Simulation summary

When a random mixed crystal of Sb₁.₇₅In₀.₂₅S₃ in Pnma, orthorhombic is calculated with r²SCAN+rVV10 (remark: The cell didn't keep the structure that is given, since its atoms moved up to 1.0 Å from their sites, so its values are those of a distorted form), the mean lengths of the given structures bonds (Sb–S) is 2.68 Å and the mean lengths of the given structures bonds (In–S) is 2.70 Å.
We ran r²SCAN+U shifted to the HSE06 gap on V₃OF₅ in C2/m, monoclinic and found that its refractive index at 589 nm (at 19° from a) is 1.05, its refractive index at 589 nm (at 40° from c) is 1.33 and its refractive index at 589 nm (along b) is 1.63.
When Sn₂MgCaBa in I4̄m2, tetragonal is calculated with r2SCAN, the reflectance (450 nm) is 44 %, the reflectance (550 nm) is 47 %, the reflectance (633 nm) is 44 % and the reflectance (650 nm) is 44 %.
We ran r2SCAN on Zn₄HfY in Pmmm, orthorhombic and found that its nearest neighbours (Zn–Zn) is 2.41 Å, its nearest neighbours (Hf–Zn) is 2.95 Å and its nearest neighbours (Y–Zn) is 3.03 Å.
When GaMnInF₆ in P312, trigonal (+3% (0001) biaxial strain) is calculated with G0W0+BSE, the binding energy of the lowest direct exciton is 1.799 eV and the refractive index at 589 nm with excitons is 1.551.
When sibirskite (CaBO₃H) (evaluated at temperature T = 300 K) is calculated with r2SCAN, the median free path (heat carriers) is 21 nm, the median speed (heat carriers) is 3.3 km/s and the median lifetime (heat carriers) is 5.9 ps.
When CuNi₂Mn in P4/mmm, tetragonal is calculated with r2SCAN, the magnetic moment is 1.2 μB/atom.
When NiCu₃RhTa in R3m, rhombohedral is calculated with r2SCAN, the volume is 12 Å³/atom.
We ran r2SCAN on Zr₂ZnCaN₄ in Cmcm, orthorhombic and found that its energy above hull is 47 meV/atom, its cohesive energy is 5.66 eV/atom and its density is 5.59 g/cm³.
We ran r2SCAN on ordered Ag₂Si₀.₅Ge₀.₅Te₃ in Cm, monoclinic and found that its mean distance from the Te site to its first shell of neighbours is 2.683 Å.
We ran MACE-MPA-0 (machine-learned potential) on ordered FeIr₂Ga₀.₅Al₀.₅ in P4/mmm, tetragonal and found that its lowest optical phonon at the zone centre (negative if imaginary) is 66.16 cm⁻¹.
We ran r2SCAN on Ir₂Y₂Si₂C in C2/m, monoclinic and found that its formation energy is -0.9 eV/atom.